We ran PBEsol on a trigonal FeRuSrO6(11-20) slab in P312 (7.6 Å film) (remark: doubtful) and found that its maximum local spin moment is 2.517 μB.
We ran AM05+U+SOC on BiCrBr6 in C2 and found that its maximum local spin moment is 3.214 μB and its maximum absolute site-resolved orbital moment m_orb is 0.026 μB.